Simulation summary

Q: What does rVV10 give for Tl₄BiSb₃ (I4/mmm, No. 139)?
A: The unit cell volume is 504.1 Å³ and the number of formula units Z is 2.

Q: What does HSE06 give for NaSrScF₆ (P312, No. 149)?
A: The unit cell volume (Z = 1) is 141.4 Å³.

Task: estimate the PET-OMAD-S (machine-learned potential) result for OsIn₃ (P4₂/mnm, No. 136).
Answer: unit cell volume 356.0 Å³, number of atoms in the cell 16 and volume per atom 22.25 Å³

Q: What does PBEsol give for Al₃Zn₅P₄ (Cm, No. 8)?
A: The unit cell volume (24 atoms) is 382.2 Å³.

Q: What does PET-MAD-S 1.6 (machine-learned potential) give for TaNbCN (P-3m1)?
A: The unit cell volume (8 atoms) is 90.69 Å³ and the volume per atom is 11.34 Å³.

Task: estimate the SCAN+rVV10 result for TiNiSi4 (P4/mmm).
Answer: unit cell volume 86.50 Å³ and number of formula units Z 1

Task: estimate the r2SCAN result for TaRh (Cmcm).
Answer: unit cell volume 128.2 Å³, number of formula units Z 4 and volume per atom 16.03 Å³

Task: estimate the vdW-DF-C09 result for Mg4LaGa3 (P4/mmm).
Answer: unit cell volume 179.1 Å³, number of atoms in the cell 8 and volume per atom 22.39 Å³